Calculated properties

formula, space group, method, result
TiZnSn, No. 65, DFT-r2SCAN, elastic stiffness constant C44 39.7 GPa; elastic stiffness constant C55 73.5 GPa; elastic stiffness constant C66 51.4 GPa
SrAu₅Sb₂, No. 71, DFT-r2SCAN, unscreened Drude ħω_p 4.56 eV; lowest principal unscreened plasma frequency 4.19 eV; position of the lowest plasmon resonance 10.32 eV; LSPR quality factor −ε′/ε″ (λ = 633 nm) 0.13; opaque-surface solar absorptance α_sol 42 %; luminous transmittance of a 10 nm thick film 26 %